DFT results

Calculations on a vacant beryllium site in Al2BeN4Si (No. 121) (defect formation energy minimized over growth conditions) with r2SCAN with HSE06 band edges yield a formation energy at the VBM for charge state +4 of 3.66 eV, a formation energy at the VBM for charge state -1 of 6.74 eV and a formation energy at the VBM for charge state -2 of 9.31 eV.
Calculations on Bi2Se (No. 164) with r2SCAN+rVV10 yield a resistivity–mean free path product along the worst axis of 45.7 ×10⁻¹⁶ Ω m².
Calculations on PdSbZr (No. 62) with r²SCAN yield a bulk modulus K of 139 GPa.
With r2SCAN+D3(BJ), we obtain for an isolated sheet of HfSe8TiV2 (No. 12) (2 layers thick) an energy of cleavage of 0.4 J/m2.
With r²SCAN, we obtain for Y4MgRu3 (P4/mmm) an elastic tensor component C11 of 146 GPa, an elastic tensor component C12 of 79.0 GPa, an elastic tensor component C13 of 61.1 GPa, an elastic tensor component C33 of 145 GPa, an elastic tensor component C44 of 38.9 GPa and an elastic tensor component C66 of 56.3 GPa.
With r2SCAN+rVV10, we obtain for CrGeNaS3 (No. 11) a maximum spin moment within an atomic sphere of 2.72 μB.
Calculations on AgInSSe (No. 166) (in the YAgSSe lattice) with MACE-MPA-0 (machine-learned potential) (remark: without LO-TO splitting) yield a highest optical phonon frequency at Γ of 210 1/cm.
With r²SCAN, we obtain for Ca4Rh4Si3 (No. 15) a calculated band-gap energy of 0.0 eV.